Q: What does HSE06 hybrid DFT give for Na2AgIrF8 (space group P2/m, #10)?
A: The largest absolute integrated magnetization in any Ir atomic sphere is 0.56 μB, the largest absolute integrated magnetization in any Ag atomic sphere is 0.55 μB and the largest absolute integrated magnetization in any F atomic sphere is 0.11 μB.

Task: estimate the r²SCAN+U shifted to the HSE06 gap result for BiCo3O8 (space group C2/m).
Answer: n_∞ 2.65, ε_∞ 7.00, RI at 589 nm 2.99, double refraction at long wavelengths 0.069, birefringence at a wavelength of 589 nm 0.055 and direct absorption edge (α = 1 μm⁻¹) 2.47 eV